DFT results

| Formula | Symmetry | Case | Theory | Remark | Result |
|---|---|---|---|---|---|
| MgPt2Ga | I4/mmm | Zn substituting for Mg, 1 in 8 | PBEsol | - | substitution energy 0.7 eV |
| BaGa2Te4 | I422 | - | HSE06 | - | theoretical least direct gap 1.54 eV; theoretical band gap with spin-orbit coupling 0.89 eV |
| Ca5VO6 | C2/m | -2% uniaxial strain along [010] | MACE-MPA-0 (machine-learned potential) | not the ground state | lowest optical phonon at the zone centre (negative if imaginary) 176.2 cm⁻¹ |
| Ba5GaI4 | I4/m | - | r²SCAN+rVV10 | - | states at Fermi level with spin-orbit coupling 0.34 per eV per atom |
| Mg4NiBi | Immm | - | r2SCAN | - | volume 22 Å³ per atom |
| WPt3 | P4/mmm | - | PBEsol | - | formation energy -0.3 eV per atom |
| Ba2LaIr | R3m | - | r2SCAN | - | wavelength (dip in reflectance) 430 nm; reflectance (dip in reflectance) 33 % |
| Bi4MnS7 (001) surface | C2/m | S termination above Bi, from the bulk band edges | HSE06 | - | surface electron affinity 3.8 eV |
| chromium arsenide (11-24) surface | P6_3/mmc | - | r2SCAN | - | work function 4.6 eV |
| HfZr3Ga2 | Fmm2 | - | LDA | - | density of states within about 0.2 eV of the Fermi level 1.018 states/eV per atom |
| ScCo4Ge6 | I-42m | - | r2SCAN | - | resistivity times mean free path along worst axis 36.7 ×10⁻¹⁶ Ω m² |
| Ga3Al4 | Immm | - | r2SCAN | - | reflectance (450 nm) 93 %; reflectance (550 nm) 93 %; reflectance (633 nm) 92 %; reflectance (650 nm) 92 % |
| SrPt5P2 | Immm | - | r2SCAN | - | states at the Fermi level per eV per atom of its element (Sr 4d) 0.27; states at the Fermi level per eV per atom of its element (Pt 5d) 0.58; states at the Fermi level per eV per atom of its element (P 3p) 0.52 |
| WC-type MoP(10-10)/orthorhombic Ba2ZnSb2(010) | - | - | r²SCAN+rVV10 | this method failed a lab check: work of separation | work of separation 1.01 J/m² |
| Ta2Te9 | P-1 | - | derived from AMSET without the carriers' screening of phonons (r²SCAN's bands fitted to HSE06's, with spin-orbit coupling), and from the phonons' Boltzmann equation (r²SCAN+rVV10) | - | peak figure of merit with electrons at 300 K for the calculated lattice 0.355 |
| Rb2HgO2 | I4/mmm | electrons | r²SCAN + SOC | - | Seebeck coefficient at 600 K (doping 1e+18 per cm³) -719 μV/K; Seebeck coefficient at 600 K (doping 1e+19 per cm³) -521 μV/K; Seebeck coefficient at 600 K (doping 1e+20 per cm³) -324 μV/K; Seebeck coefficient at 600 K (doping 1e+21 per cm³) -141 μV/K |